Cu2CoFe3(PO4)6 in #1
functional: r2SCAN+U
states at the Fermi level per eV per atom of its element (Cu 3d): 0.077
states at the Fermi level per eV per atom of its element (Co 3d): 0.16
states at the Fermi level per eV per atom of its element (Fe 3d): 0.14
states at the Fermi level per eV per atom of its element (P 3p): 0.005
states at the Fermi level per eV per atom of its element (O 2p): 0.28

Mg4Zn3Sn in #123
functional: r2SCAN
states at the Fermi level per eV per atom of its element (Zn 3d): 0.006
states at the Fermi level per eV per atom of its element (Sn 5s): 0.049
states at the Fermi level per eV per atom of its element (Sn 5p): 0.42

AgSn in P21/m
functional: r2SCAN
states at the Fermi level per eV per atom of its element (Ag 4d): 0.059
states at the Fermi level per eV per atom of its element (Sn 5s): 0.074
states at the Fermi level per eV per atom of its element (Sn 5p): 0.48

Ti3PdAl2C in Fd-3m
functional: r2SCAN
states at the Fermi level per eV per atom of its element (Ti 3d): 1.54
states at the Fermi level per eV per atom of its element (Pd 4d): 0.24
states at the Fermi level per eV per atom of its element (Al 3p): 0.50
states at the Fermi level per eV per atom of its element (C 2p): 0.060

Sr2Pt4GaSn3 in P-4m2
functional: r2SCAN
states at the Fermi level per eV per atom of its element (Sr 4d): 0.49
states at the Fermi level per eV per atom of its element (Pt 5d): 0.32
states at the Fermi level per eV per atom of its element (Ga 4s): 0.045
states at the Fermi level per eV per atom of its element (Ga 4p): 0.56
states at the Fermi level per eV per atom of its element (Sn 5s): 0.054
states at the Fermi level per eV per atom of its element (Sn 5p): 0.51

Nb2Zn3Ga3 in #47
functional: r2SCAN
states at the Fermi level per eV per atom of its element (Nb 4d): 0.78
states at the Fermi level per eV per atom of its element (Zn 3d): 0.014
states at the Fermi level per eV per atom of its element (Ga 4s): 0.029
states at the Fermi level per eV per atom of its element (Ga 4p): 0.16

La2Rh4GaSi3 in P-4m2
functional: r2SCAN
states at the Fermi level per eV per atom of its element (La 5d): 0.80
states at the Fermi level per eV per atom of its element (La 4f): 0.090
states at the Fermi level per eV per atom of its element (Rh 4d): 0.46
states at the Fermi level per eV per atom of its element (Ga 4s): 0.044
states at the Fermi level per eV per atom of its element (Ga 4p): 0.58
states at the Fermi level per eV per atom of its element (Si 3p): 0.46

Fe3Pt in #139
functional: r2SCAN
states at the Fermi level per eV per atom of its element (Fe 3d): 0.47
states at the Fermi level per eV per atom of its element (Pt 5d): 0.20

Zr2PdGa in #123
functional: r2SCAN
states at the Fermi level per eV per atom of its element (Zr 4d): 1.30
states at the Fermi level per eV per atom of its element (Pd 4d): 0.32
states at the Fermi level per eV per atom of its element (Ga 4s): 0.020
states at the Fermi level per eV per atom of its element (Ga 4p): 0.35

Hf4BN2 in #63
functional: r2SCAN
states at the Fermi level per eV per atom of its element (Hf 5d): 0.40
states at the Fermi level per eV per atom of its element (B 2p): 0.096
states at the Fermi level per eV per atom of its element (N 2p): 0.068

CaAgIn4 in Cmcm
functional: r2SCAN
states at the Fermi level per eV per atom of its element (Ca 3d): 0.27
states at the Fermi level per eV per atom of its element (Ag 4d): 0.043
states at the Fermi level per eV per atom of its element (In 5s): 0.085
states at the Fermi level per eV per atom of its element (In 5p): 0.24

Zr2Ru3In in P4/mmm
functional: r2SCAN
states at the Fermi level per eV per atom of its element (Zr 4d): 0.31
states at the Fermi level per eV per atom of its element (Ru 4d): 0.34
states at the Fermi level per eV per atom of its element (In 5s): 0.027
states at the Fermi level per eV per atom of its element (In 5p): 0.23

TmCuAl in P-62m
functional: r2SCAN
states at the Fermi level per eV per atom of its element (Tm 5d): 0.82
states at the Fermi level per eV per atom of its element (Cu 3d): 0.091
states at the Fermi level per eV per atom of its element (Al 3p): 0.50

Rb5Tl9 in #189
functional: r2SCAN
states at the Fermi level per eV per atom of its element (Tl 6s): 0.071
states at the Fermi level per eV per atom of its element (Tl 6p): 0.52

CaPd4Ga2 in P42/mnm
functional: r2SCAN
states at the Fermi level per eV per atom of its element (Ca 3d): 0.29
states at the Fermi level per eV per atom of its element (Pd 4d): 0.23
states at the Fermi level per eV per atom of its element (Ga 4s): 0.094
states at the Fermi level per eV per atom of its element (Ga 4p): 0.44

Hg4CdSe5 in #156
functional: r2SCAN+rVV10
states at the Fermi level per eV per atom of its element (Hg 5d): 0.002
states at the Fermi level per eV per atom of its element (Cd 4d): 0.00
states at the Fermi level per eV per atom of its element (Se 4p): 0.008

CaMgAg in P-62m
functional: r2SCAN
states at the Fermi level per eV per atom of its element (Ca 3d): 0.57
states at the Fermi level per eV per atom of its element (Ag 4d): 0.027

VOTe in #59
functional: r2SCAN+rVV10
states at the Fermi level per eV per atom of its element (V 3d): 0.44
states at the Fermi level per eV per atom of its element (O 2p): 0.039
states at the Fermi level per eV per atom of its element (Te 5s): 0.018
states at the Fermi level per eV per atom of its element (Te 5p): 0.41

Mg2Ru5GaB2 in #26
functional: r2SCAN
states at the Fermi level per eV per atom of its element (Ru 4d): 1.16
states at the Fermi level per eV per atom of its element (Ga 4s): 0.013
states at the Fermi level per eV per atom of its element (Ga 4p): 0.21
states at the Fermi level per eV per atom of its element (B 2p): 0.14

Tl3Np2VSe6 in #12
functional: r2SCAN+rVV10
states at the Fermi level per eV per atom of its element (Tl 6s): 0.005
states at the Fermi level per eV per atom of its element (Tl 6p): 0.014
states at the Fermi level per eV per atom of its element (Np 6d): 0.039
states at the Fermi level per eV per atom of its element (Np 5f): 0.63
states at the Fermi level per eV per atom of its element (V 3d): 0.43
states at the Fermi level per eV per atom of its element (Se 4p): 0.060

Eu2YbTaO6 in #12
functional: r2SCAN
states at the Fermi level per eV per atom of its element (Eu 5d): 0.051
states at the Fermi level per eV per atom of its element (Eu 4f): 4.03
states at the Fermi level per eV per atom of its element (Yb 5d): 0.019
states at the Fermi level per eV per atom of its element (Yb 4f): 3.18
states at the Fermi level per eV per atom of its element (Ta 5d): 0.058
states at the Fermi level per eV per atom of its element (O 2p): 0.038

CaNiIn4 in Cmcm
functional: r2SCAN
states at the Fermi level per eV per atom of its element (Ca 3d): 0.27
states at the Fermi level per eV per atom of its element (Ni 3d): 0.37
states at the Fermi level per eV per atom of its element (In 5s): 0.063
states at the Fermi level per eV per atom of its element (In 5p): 0.26

CaGa4Al in #191
functional: r2SCAN
states at the Fermi level per eV per atom of its element (Ca 3d): 0.36
states at the Fermi level per eV per atom of its element (Ga 4s): 0.048
states at the Fermi level per eV per atom of its element (Ga 4p): 0.28
states at the Fermi level per eV per atom of its element (Al 3p): 0.20

Mg3InSe4 in P-43m
functional: r2SCAN+rVV10
states at the Fermi level per eV per atom of its element (In 5s): 0.94
states at the Fermi level per eV per atom of its element (In 5p): 0.086
states at the Fermi level per eV per atom of its element (Se 4p): 0.26